At the r²SCAN level, rhombohedral K4NaF6 in #167 shows an on-site magnetic moment m_F of 0.17 μ_B.

At the r²SCAN+U and HSE06 level, ZnMn2GeO6 in R3 shows a peak electromechanical coupling k² of the shear thickness mode of 2.3 %, a thin-film piezo coefficient e31f (max.) of 0.60 C/m² and a largest piezoelectric energy harvesting (PEH) figure of merit of 2.8 GPa.